Calculated properties

| crystal | space group | functional | remark | result |
|---|---|---|---|---|
| CdIn2Ge2 | I41/amd | WC | doubtful: it relaxed to a cell whose proportions differ from the given one's by over 8% | conventional cell volume 483.2 Å³; number of formula units Z 4 |
| Zr2Si3C4Ge | R3m | DFT (LDA) | - | volume of the unit cell (hexagonal axes) 403.8 Å³; number of formula units Z 3 |
| Li$_{5}$NBr$_{2}$ | No. 71 | DFT-HSE06 | - | conventional cell volume 274.0 Å³; number of formula units Z 2 |
| TiSi2-type RuAl$_{2}$ | - | DFT-r2SCAN | - | unit cell volume (24 atoms) 329.9 Å³; volume per atom 13.74 Å³ |
| CdAl$_{4}$As$_{4}$Se | No. 160 | HSE06+D3 | - | conventional cell volume (hexagonal axes) 691.2 Å³; number of formula units Z 3 |
| CuMg$_{2}$As$_{2}$O$_{8}$ | No. 2 | MACE-MPA-0 (machine-learned potential) | - | unit cell volume (13 atoms) 164.9 Å³; volume per atom 12.68 Å³ |
| TeCl$_{3}$ | No. 8 | rVV10 | - | cell volume V (16 atoms) 470.7 Å³; volume per atom 29.42 Å³ |
| Al$_{3}$GaP$_{4}$ | No. 8 | PET-MAD-S 1.6 (machine-learned potential) | - | cell volume 328.3 Å³; number of formula units Z 2 |
| Al$_{2}$O$_{3}$ | No. 164 | DFT-r2SCAN | - | volume of the unit cell 557.7 Å³; number of atoms in the cell 55; volume per atom 10.14 Å³ |
| MnFeCl$_{6}$ | No. 1 | r2SCAN+U+rVV10 | - | volume of the unit cell 185.7 Å³; number of formula units Z 1; volume per atom 23.21 Å³ |
| BP | P63/mmc | GFN1-xTB (tight binding) | - | volume of the conventional unit cell (Z = 2) 62.97 Å³ |
| CsCl-type ScRh | - | DFT-PBEsol | - | unit cell volume (Z = 1) 32.32 Å³; volume per atom 16.16 Å³ |
| SnGe$_{3}$P$_{4}$ | No. 12 | r2SCAN+D3(BJ) | - | conventional cell volume (32 atoms) 729.9 Å³ |
| TaWCN | No. 187 | optB88-vdW | - | cell volume (8 atoms) 86.29 Å³ |
| ZnY$_{2}$GeN$_{4}$ | No. 121 | B1WC | - | volume of the conventional unit cell (16 atoms) 230.7 Å³; volume per atom 14.42 Å³ |
| MoRuAl | P-6m2 | OFR2 | - | unit cell volume 43.24 Å³; number of formula units Z 1 |